{"formula": "platinum boride Pt2B", "sg": "P4/mmm, no. 123", "xc": "r2SCAN+rVV10", "volume of the unit cell (3 atoms) [Å³]": 38.53}
{"formula": "rutile GeO2", "sg": "P42/mnm", "xc": "PBE", "volume of the unit cell [Å³]": 58.62, "number of atoms in the cell": 6}
{"formula": "hafnium tungsten oxide HfWO5", "sg": "Pmma, no. 51", "xc": "PET-MAD-S 1.6 (machine-learned potential)", "volume of the unit cell [Å³]": 175.8, "number of formula units Z": 2}
{"formula": "As2 Fe1 O6", "sg": "P-31m, no. 162", "xc": "r2SCAN+U", "volume of the unit cell [Å³]": 91.62, "number of formula units Z": 1}